Computed values

Task: estimate the r2SCAN+D3(BJ) result for HfTaW6S12Se4 (Imm2) (at 2 GPa).
Answer: DOS within ~0.4 eV of E_F 0.169 states/eV per atom

Task: estimate the r2SCAN+SOC result for p-type conduction in RbAlSiO4 (Pna21).
Answer: Seebeck coefficient (1e+18 cm⁻³ doping, 300 K) 698 uV/K, Seebeck coefficient (1e+19 cm⁻³ doping, 300 K) 500 uV/K, Seebeck coefficient (1e+20 cm⁻³ doping, 300 K) 304 uV/K and Seebeck coefficient (1e+21 cm⁻³ doping, 300 K) 130 uV/K

Q: What does r2SCAN+rVV10 with HSE06 band edges give for Te vacancy in InTe (R-3m) (in the growth that favours it most)?
A: The defect formation energy at mid-gap is 1.48 eV.

Q: What does r2SCAN+SOC give for AgNbS4 (P1)?
A: The valence-band spin splitting is 10 meV and the conduction band spin-splitting energy is 23 meV.

Task: estimate the r2SCAN+U result for CoGeNb2O8 (C2/m).
Answer: magnetic moment 0.00 Bohr magnetons per atom

Q: What does r2SCAN+rVV10 give for SrNi4Bi12 (Im-3)?
A: The avg. Bader charge (Sr) is 1.35 e, the avg. Bader charge (Ni) is -0.26 e and the avg. Bader charge (Bi) is -0.03 e.

Q: What does HSE06+SOC give for p-type conduction in RbMo3Se3 (P63/m)?
A: The max. power factor/τ (T = 600 K) is 1.2 ×10¹⁰ W/(m K² s) and the max. power factor/τ (T = 900 K) is 0.22 ×10¹⁰ W/(m K² s).

Task: estimate the r2SCAN result for Bi14O16(SO2)(SO4)4 (C2).
Answer: average electron effective mass 1.20 mₑ

Task: estimate the r2SCAN+rVV10 shifted to the HSE06 gap result for C4H9NO (P21/c).
Answer: refractive index n (λ → ∞) 1.57, high-frequency relative permittivity 2.45, n(589 nm) 1.58, long-wavelength Δn 0.103, double refraction for 589 nm light 0.110 and Abbe number V_d 62

Q: What does r2SCAN+D3(BJ) give for RaSrO2 (R-3m)?
A: The one-third of the trace of the high-frequency dielectric tensor is 3.811, the orientationally averaged refractive index in the long-wavelength limit is 1.952 and the n_e − n_o is -0.006.

Task: estimate the r2SCAN result for MgTi3Rh4 (R-3m).
Answer: resistivity–mean free path product along the worst axis 11.4 ×10⁻¹⁶ Ω m²

Q: What does r2SCAN give for Hf3Co6P5 (Pmmn)?
A: The DOS(E_F) is 0.46 per eV per atom.

Q: What does r2SCAN give for the (110) facet of CuGaGeS4 (I-4) (remark: may be polar)?
A: The surface energy per unit area is 0.70 J/m2.

Task: estimate the r2SCAN result for Ca2ZnMoO6 (R3) (at 300 K).
Answer: 100 × F_cubic/F_harmonic at classical thermal displacements 16, percentage contribution of four-phonon processes to the scattering of heat-carrying phonons 8 and percent of lattice heat conduction due to interband phonon tunneling 18

Task: estimate the r2SCAN+rVV10 result for CsGd2CuTeS3 (Cmcm).
Answer: formation energy -1.79 eV/atom

Q: What does HSE06 give for Cs2RbIn9 (I-4m2)?
A: The calculated E_g is 0.26 eV.